First-principles data

Formula	Space group	Functional	Largest shear thickness coupling k2 [%]	Largest clamped film e31f [C/m²]	Largest harvesting figure [GPa]
AlGa₂AsSe₃	Cm	r2SCAN+rVV10 and r2SCAN	0.7	0.12	0.15